Within MACE-MPA-0 (machine-learned potential), TaCr5N6 (P-6m2) is found to have a cell volume V of 104.8 Å³ and a number of atoms in the cell of 12.
Within r2SCAN, KY(CO3)2 (C2/c) is found to have a unit cell volume of 520.0 Å³ and a number of formula units Z of 4.
chalcostibite-type copper antimony diselenide was studied in r2SCAN, where its unit-cell volume (16 atoms) equals 384.8 Å³ and its volume per atom equals 24.05 Å³.
Within MACE-MPA-0 (machine-learned potential), Na (elemental sodium) (R-3m, no. 166) is found to have a volume of the unit cell (hexagonal axes) of 109.9 Å³ and a number of atoms in the cell of 3.
Within PBEsol, ZnAu4Hf (F-43m, no. 216) is found to have a conventional cell volume of 434.5 Å³, a number of atoms in the cell of 24 and a volume per atom of 18.10 Å³.
Within SCAN, rutile lead(IV) oxide is found to have a volume of the unit cell (6 atoms) of 84.78 Å³ and a volume per atom of 14.13 Å³.
CsTlRuBr6 (P42/mmc) was studied in PET-OMat-S (machine-learned potential), where its cell volume equals 614.5 Å³ and its number of formula units Z equals 2.
Within r2SCAN, LiAl(PO4)F (P-1) is found to have a unit cell volume of 158.1 Å³ and a number of atoms in the cell of 16.
Sn2AgLa8 (C2/m, no. 12) was studied in r2SCAN, where its unit cell volume equals 734.8 Å³ and its number of formula units Z equals 2.
Ba2ZnCl6 (P-3) was studied in r²SCAN+rVV10, where its unit cell volume equals 222.6 Å³, its number of formula units Z equals 1 and its volume per atom equals 24.73 Å³.
Within r2SCAN, TcYSr2O6 (P2_1/c, no. 14) is found to have a cell volume (20 atoms) of 275.2 Å³.
Ga5CoY (P4/mmm, no. 123) was studied in BEEF-vdW, where its conventional cell volume (7 atoms) equals 123.6 Å³.